- Li2CuPdF6 (space group P1): DFT-r2SCAN me* 7.80 m_0
- YCu2Se3 (space group C2/m): DFT-r2SCAN average Bader charge of Y 1.89 e, average Bader charge of Cu 0.40 e, average Bader charge of Se -0.90 e
- HfRhGe (space group P-62m): DFT-r2SCAN average Bader charge of Hf 1.67 e, average Bader charge of Rh -0.94 e, average Bader charge of Ge -0.73 e
- Lu3Si5/SiGe(100) interface: r2SCAN with HSE06 band edges n-type Schottky barrier 0.252 eV, p-type Schottky barrier 0.782 eV